First-principles data

LaReSi2 (Cmcm) was studied in SevenNet-0 (machine-learned potential), where its GH equals 27.94 GPa, its isotropic Young's modulus in the Voigt–Reuss–Hill (VRH) scheme equals 77.00 GPa, its isotropic Poisson ratio (VRH) equals 0.378, its polycrystalline P-wave velocity equals 4.205 km s⁻¹, its polycrystalline transverse sound velocity equals 1.864 km s⁻¹ and its elastic Debye temperature θD equals 231.9 K.

The (110) surface of CoPtZn2 (Fm-3m) (4.2 Å film) was studied in r²SCAN, where its magnetic moment equals 0.48 μB/atom.

Within r2SCAN with HSE06 band edges, Sn vacancy in Ba3Sn2O7 (I4/mmm) is found to have a (0/1+) donor level above the valence band of 1.19 eV, a (0/1+) donor level below the conduction band of 2.35 eV, a (1-/0) acceptor level above the valence band of 1.53 eV, a (1-/0) acceptor level below the conduction band of 2.01 eV, a (3-/1-) transition level above the valence band of 1.64 eV and a (3-/1-) transition level below the conduction band of 1.91 eV.

Mg vacancy in AgMg2GaTe4 (I-42m) was studied in r2SCAN+rVV10 with HSE06 band edges (remark: further charges may be stable), where its N_unpaired (q = -1) equals 1 and its N_unpaired (q = -2) equals 0.00.

Within r²SCAN, NaScSe2O6 (Pnma, #62) is found to have an E_above_hull of 0.0 meV/atom, a cohesive energy per atom of 4.58 eV per atom and a crystallographic density Dx of 3.73 g/cm^3.

Within r²SCAN, L10 AlMn is found to have a magnetic moment of 0.00 μB/atom.

Within r²SCAN, Sb-121 Mossbauer data on TiCdYbSbO7 (Imma, #74) is found to have a Sb Mössbauer isomer shift with respect to InSb of 8.41 mm/s, a Mössbauer quadrupole coupling of antimony of -3.21 mm/s, an electric field gradient Vzz at Sb of 7.31 ×10²¹ V/m² and a (Vxx − Vyy)/Vzz at the Sb site of 0.75.

the P4/nmm ZrSiSe(001)/I-42m Cu2CdSiTe4(110) interface was studied in r2SCAN+rVV10 (remark: this method failed a lab check: work of separation), where its separation work equals 0.307 J m⁻².

A Se_{i} center in AgCu2NbSe4 (silver copper niobium selenide) (P-42m, #111) was studied in HSE, where its (0/1+) donor level above the valence band equals 0.19 eV, its (0/1+) donor level below the conduction band equals 1.83 eV, its (1-/0) acceptor level above the valence band equals 1.94 eV and its (1-/0) acceptor level below the conduction band equals 0.08 eV.

The (111) surface plane of NiPtSi2 (nickel platinum silicide) (Pmn21, #31) (no spin) was studied in r²SCAN, where its surface energy σ equals 1.52 J m⁻².

Within r²SCAN, Hf2N2S (P63/mmc) (at 300 K) is found to have a lattice contribution to the thermal conductivity along a within one grain of size 100 nm of 14 W/mK, a phonon thermal conductivity in the b direction inside one 100 nm grain of 14 W/mK and a single-grain lattice thermal conductivity κl (c axis, 100 nm grain) of 5.3 W/mK.

Within GGA-PBEsol, Co3Ni2Si5 (cobalt nickel silicide) (P4/mmm, #123) is found to have a frequency of the lowest Γ-point optical mode (negative values denote imaginary frequencies) of 68.65 1/cm.

Within r²SCAN, the (10-12) BaZnCO3F2 surface (P63/m, #176) (terminated by F over O) is found to have an occupied surface-state energy relative to the VBM of 0.97 eV, an onset of empty surface states below the bulk CB edge of 0.25 eV and an isotropic surface stress f (tensile positive) of -0.1 N/m.

Within PET-OMAD-S+D3(BJ) (machine-learned potential), a sheet of CuP2BiSe6 (R-3) (1 layer) is found to have a cleavage energy of 0.56 J m⁻².

BiY8Sb3Te4 (R-3m, #166) was studied in r2SCAN+rVV10, where its Y 4d partial density of states at the Fermi level per eV per Y atom equals 0.63, its Bi 6s partial density of states at the Fermi level per eV per Bi atom equals 0.004, its Bi 6p partial density of states at the Fermi level per eV per Bi atom equals 0.097, its Sb 5s partial density of states at the Fermi level per eV per Sb atom equals 0.005, its Sb 5p partial density of states at the Fermi level per eV per Sb atom equals 0.076 and its Te 5s partial density of states at the Fermi level per eV per Te atom equals 0.005.

KH3F4 (R-3c, #167) was studied in HSE, where its electronic dielectric constant equals 1.75, its RI equals 1.32, its optical birefringence equals 0.048, its below-gap reflectance equals 0.019 and its electronic polarizability volume equals 4.37 Å³ per formula unit.

P4/nmm InBi(001) on P63/mmc Ti2AlN(0001) was studied in r2SCAN+rVV10, where its separation work equals 2.64 J m⁻², its smallest cross-interface atomic separation equals 2.79 Å and its contact potential difference equals -0.45 eV.

In2HoO4Cl (P4/mmm, #123) was studied in HSE, where its max. atomic spin moment ms equals 3.962 Bohr magnetons.

Within r²SCAN, L10 PtZn (P4/mmm) is found to have an unscreened Drude plasma frequency ħω_p of 7.61 eV, a lowest bare plasma energy over all polarisations of 6.84 eV, a lowest-energy plasmon of 16.25 eV, a Q_LSP (−ε′/ε″) at 633 nm of 0.39, a percentage of solar radiation absorbed by an opaque slab of 34 % and a luminous transmittance of a 10 nm thick film of 31 %.

Within r²SCAN, a H_{i} center in Zn19Zr19NbN40 (zinc zirconium niobium nitride) (Cm, #8) is found to have an E_bind (single H interstitial) of 2.17 eV, a V(host + one H atom) − V(host) of 0.5 Å³ and a Δμ_tot of the cell upon incorporation of a single H atom of 0.00 Bohr magnetons.

Within HSE, SiTeS (P21/c, #14) is found to have a calculated Eg (direct) of 2.80 eV.

A dilute Si solute in zeta-Mn2N (Pbcn) was studied in r²SCAN (remark: it replaces Mn), where its ΔH_soln (at solute saturation) equals 2.31 eV and its change in volume on solute incorporation equals 1.7 Å³ per solute atom.

La3Pt4Si4 (Immm) was studied in r²SCAN, where its mean Bader charge on lanthanum atoms equals 1.64 e, its mean Bader charge on platinum atoms equals -1.46 e and its mean Bader charge on silicon atoms equals 0.24 e.

K2FeF5 (potassium iron fluoride) (C2/m, #12) was studied in r2SCAN+U, where its pressure derivative of the band gap equals 2.6 meV/GPa, its calculated slope of Eg versus the natural logarithm of volume equals -0.10 eV, its calculated change in the smallest direct energy gap per unit volumetric strain equals -0.12 eV, its relative change in magnetic moment per unit volumetric strain, (dM/M)/(dV/V) equals 0.01 and its inverse volume compressibility equals 39.3 GPa.

C13H8AgF3N2O3S2 (P-1, #2) was studied in r2SCAN+rVV10, where its mean Bader charge on silver atoms equals 0.66 e, its mean Bader charge on carbon atoms equals 0.27 e, its mean Bader charge on oxygen atoms equals -1.39 e, its mean Bader charge on nitrogen atoms equals -1.29 e, its mean Bader charge on hydrogen atoms equals 0.09 e and its mean Bader charge on sulfur atoms equals 1.91 e.

Within r²SCAN, Co4CuGa11 (P2/m) is found to have a Drude plasma energy ħΩ_p of 2.07 eV, a Fermi velocity vF (rms) of 2.74 ×10⁵ m/s, an interconnect figure of merit ρλ of 47.3 ×10⁻¹⁶ Ω m², a min. plasma freq. of 1.62 eV, a maximum plasma frequency of 2.54 eV and a figure of merit ρλ along the optimal transport axis of 32.1 ×10⁻¹⁶ Ω m².

Ba3GeS5 (Pnma) (at 300 K) was studied in r2SCAN+rVV10, where its phonon frequency at which cumulative κ_lat reaches 50% of the total equals 32 1/cm and its phonon frequency at which cumulative κ_lat reaches 90% of the total equals 86 1/cm.

Within r2SCAN+rVV10, CsBa24O24 (cesium barium oxide) (Cmmm, #65) is found to have a crystallographic density Dx of 4.93 g/cm^3, an energy above the convex hull of competing phases of 100 meV/atom, a cohesive energy per atom of 5.17 eV per atom and a D(EF) of 0.05 per eV per atom.

Fe2Co3Ir2 intermetallic (C2/m, #12) was studied in r²SCAN, where its product of resistivity and electron mean free path along the least favourable axis equals 12.6 ×10⁻¹⁶ Ω m² and its spin polarization of the current equals 15 %.

Within r2SCAN+rVV10, TcRb2Br5F (I4mm, #107) is found to have a TN of 9.9 K, a mean-field transition temperature TMF of 24 K, a Curie–Weiss temperature of -46 K, an energy span of the magnon dispersion of 6.1 meV and a maximum magnon propagation speed of 4.8 km s⁻¹.

Within r²SCAN, Zn2SiO5 (Imm2, #44) is found to have a formation energy of -1.87 eV per atom.

Within GGA-PBEsol, SrPt2Hg3 intermetallic (P6/mmm, #191) (on the lattice of SrPt2Zn3) is found to have a frequency of the lowest Γ-point optical mode (negative values denote imaginary frequencies) of -53.33 1/cm.